Calculations on SrLaAgSi₃ in Fmmm with DFT-r2SCAN yield a formation energy per atom of -0.60 eV/atom.
With DFT-r2SCAN, we obtain for Cs2LiAg3F12 in R-3 a splitting of the top two valence bands of 0.05 eV.
Calculations on Ni₂Ge in P6₃/mmc (-0.5% biaxial strain parallel to (112̄0)) with DFT-r2SCAN yield an electronic density of states near the Fermi level (within about 0.2 eV) of 0.579 states/eV per atom, a strain energy of 0.421 meV per atom and a mean biaxial stress (tension positive) of -1.282 GPa.
Calculations on a neutral vacancy on the Ge sublattice in orthorhombic GeS₂ in Fdd2 (16b position, fractional coordinates (0.12, 0.11, 0.27), germanium-rich conditions) with r2SCAN+rVV10 yield a ΔM_net of 0.0 Bohr magnetons.